According to r2SCAN, Ni4PdSe8 (space group C2/m, no. 12) has a real permittivity ε′ at 633 nm of -7.5 and an imaginary permittivity ε″ at 633 nm of 17.

At the r2SCAN level, Co3Al3Si4 (space group Im-3m, no. 229) shows a real permittivity ε′ at 633 nm of 4.0 and an imaginary permittivity ε″ at 633 nm of 18.

According to r2SCAN, WRu2Pt (space group P4/mmm) has a real permittivity ε′ at 633 nm of -5.6 and an imaginary permittivity ε″ at 633 nm of 51.

According to r2SCAN, TbNiZn (space group P-62m, no. 189) has a real permittivity ε′ at 633 nm of -3.8 and an imaginary permittivity ε″ at 633 nm of 18.

At the r2SCAN level, CaPtSi3 (space group I4mm, no. 107) shows a real permittivity ε′ at 633 nm of -2.6 and an imaginary permittivity ε″ at 633 nm of 14.

According to r2SCAN, BiPt2O4 (space group I41/a, no. 88) has a real permittivity ε′ at 633 nm of 4.4 and an imaginary permittivity ε″ at 633 nm of 3.9.

According to r2SCAN, MgAu2Ge (space group P21/m, no. 11) has a real permittivity ε′ at 633 nm of -7.5 and an imaginary permittivity ε″ at 633 nm of 29.

At the r2SCAN level, Sr2CuZn2 (space group C2/m, no. 12) shows a real permittivity ε′ at 633 nm of -10 and an imaginary permittivity ε″ at 633 nm of 9.3.

According to r2SCAN, BaLaAg2 (space group P21/m, no. 11) has a real permittivity ε′ at 633 nm of -4.8 and an imaginary permittivity ε″ at 633 nm of 11.

At the r2SCAN level, CaLa2Ni4Al2 (space group C2/m, no. 12) shows a real permittivity ε′ at 633 nm of -1.9 and an imaginary permittivity ε″ at 633 nm of 18.

According to r2SCAN, ScMg3Pd4 (space group P4/mmm, no. 123) has a real permittivity ε′ at 633 nm of -6.3 and an imaginary permittivity ε″ at 633 nm of 10.

At the r2SCAN level, Pt7Sb (space group Fm-3m) shows a real permittivity ε′ at 633 nm of -3.2 and an imaginary permittivity ε″ at 633 nm of 23.